Computed values

Task: estimate the DFT (r2SCAN) result for TiVMo (space group Imma).
Answer: formation energy relative to the convex hull 65 meV atom⁻¹, atomisation energy per atom 5.03 eV/atom, density of states at the Fermi level 1.15 per eV per atom, bare linear specific-heat coefficient γb 8.10 mJ/(mol K²) and volumetric mass density 6.87 g/cm^3

Task: estimate the DFT (r2SCAN) result for Ca6AgGa2 (space group P42/mnm).
Answer: formation energy relative to the convex hull 45 meV atom⁻¹, atomisation energy per atom 2.65 eV/atom, density of states at the Fermi level 0.33 per eV per atom, bare linear specific-heat coefficient γb 6.93 mJ/(mol K²) and volumetric mass density 3.06 g/cm^3